{"compound": "Sn3Lu5", "space_group": "P6_3/mcm, No. 193", "method": "HSE06+D3", "unit cell volume [Å³]": 403.5, "number of formula units Z": 2, "volume per atom [Å³]": 25.22}